Computed values

| Formula | Symmetry | Functional | Remark | Magnetic moment per atom [Bohr magnetons per atom] |
|---|---|---|---|---|
| triclinic SbSeOF₇ | P1 | r2SCAN+D3 | - | 0.0 |
| rhombohedral HoO(OH) (holmium oxide hydroxide) | R3m | DFT-r2SCAN | 4f moments left out | 0.0 |
| fluorite-type zirconium(II) hydride | - | DFT-r2SCAN | - | 0.0 |
| tetragonal Na₂SrTa₂O₇ | I4/mmm | DFT-r2SCAN | - | 0.0 |
| Ba2NiMoO6 | P-3m1 | r2SCAN+U | - | 0.0 |
| MgVFe4Si2 | P4/mmm | DFT-r2SCAN | the magnetic order is undecided | 0.1 |
| tetragonal ReMnAl₂ | P4mm | DFT-r2SCAN | - | 0.0 |
| orthorhombic CsMgSF | Cmcm | DFT-HSE06 | - | 0.0 |
| tetragonal Th₂AlH₅ | I4/mcm | r2SCAN+rVV10 | - | 0.0 |
| Cr2GeS4 | P2/m | r2SCAN+rVV10 | the magnetic order is undecided | 0.9 |
| SrSi2 | P6/mmm | DFT-r2SCAN | - | 0.0 |
| LaAuO2(SeO3) | P-1 | r2SCAN+rVV10 | - | 0.0 |
| orthorhombic KSbBr₄ | Pnna | r2SCAN+rVV10 | - | 0.0 |
| RbLiSe | P4/nmm | r2SCAN+rVV10 | - | 0.0 |
| rhombohedral KF₃ | R3̄m | r2SCAN+rVV10 | - | 0.0 |
| D022 TaGa₃ | - | DFT-PBE | - | 0.0 |
| LiIr | P-6m2 | DFT-r2SCAN | - | 0.0 |
| CsHS | P4mm | DFT-r2SCAN | - | 0.0 |
| CaBe2Ge2-type LaNi₂As₂ | - | DFT-r2SCAN | - | 0.0 |
| rhombohedral CsAuCl₆ | R3̄m | r2SCAN+rVV10 | - | 0.0 |
| orthorhombic Nd₂O₃ (neodymium sesquioxide) | Cmc2₁ | DFT-r2SCAN | 4f moments left out | 0.0 |
| trigonal Mg₆Sn₂Ge | P3̄m1 | DFT-r2SCAN | - | 0.0 |
| monoclinic RbTe₄ | P2₁/c | r2SCAN+rVV10 | - | 0.0 |
| tetragonal ordered Mg₀.₂₅Zn₀.₇₅Ir | P4/mmm | DFT-r2SCAN | - | 0.0 |